Li<sub>25</sub>Zr<sub>12</sub>CN<sub>23</sub> (No. 1)
functional: DFT-r2SCAN
density ρ: 4.35 g cm⁻³
decomposition energy ΔE<sub>d</sub> (compound minus competing phases): 26 meV/atom
E<sub>coh</sub>: 4.93 eV/atom

amorphous (SnO<sub>2</sub>)<sub>0.591</sub>(Ga<sub>2</sub>O<sub>3</sub>)<sub>0.136</sub>(ZnO)<sub>0.273</sub>
functional: r²SCAN+rVV10
remark: a learned potential made the glass
electronic dielectric constant: 4.14
relative permittivity ε<sub>r</sub> (static): 14.1